Simulation summary

Within r2SCAN+rVV10, Hg2 I1 Li1 (Cmcm) is found to have an energy above hull of 81 meV/atom, a cohesive energy of 1.74 eV/atom, a states at Fermi level of 0.10 per eV per atom, an unenhanced Sommerfeld coefficient of 0.92 mJ/(mol K²), a density of 7.90 g/cm³ and a formation energy with spin-orbit coupling of -0.586 eV/atom.

Within DFT-r2SCAN, NbCr2P (Cmcm) is found to have an energy above hull of 162 meV/atom, a cohesive energy of 4.61 eV/atom, a states at Fermi level of 0.55 per eV per atom, an unenhanced Sommerfeld coefficient of 5.16 mJ/(mol K²) and a density of 6.82 g/cm³.

Co6AuP4 (P-6m2) was studied in DFT-r2SCAN, where its energy above hull equals 83 meV/atom, its cohesive energy equals 4.47 eV/atom, its states at Fermi level equals 0.27 per eV per atom, its unenhanced Sommerfeld coefficient equals 7.0 mJ/(mol K²), its density equals 9.07 g/cm³ and its formation energy with spin-orbit coupling equals -0.351 eV/atom.

Ca1 Ga9 Ir2 (P6/mmm) was studied in DFT-r2SCAN, where its energy above hull equals 53 meV/atom, its cohesive energy equals 3.88 eV/atom, its states at Fermi level equals 0.15 per eV per atom, its unenhanced Sommerfeld coefficient equals 4.1 mJ/(mol K²), its density equals 7.96 g/cm³ and its formation energy with spin-orbit coupling equals -0.388 eV/atom.